Calculated properties

formula & space group & method & MLIP-predicted lowest ω$_{opt}$(Γ) (< 0 if imaginary) [cm^-1] & highest Γ-point phonon frequency without LO-TO splitting (machine-learning potential) [cm^-1] & MLIP-predicted frequency of the softest cell-doubling mode (negative for an unstable mode) [cm^-1] & imaginary soft-mode frequency from an ML potential (most negative value, 0 if none) [cm^-1] & phonon ω$_{max}$ (MLIP) [cm^-1] & first moment of the normalised phonon DOS from a machine-learned potential [cm^-1] \\
\hline
Y2N & R-3m & a learned potential, harmonic, on a structure that the potential relaxed and DFT didn't & 142 & 393 & 47 & 0 & 415 & 232 \\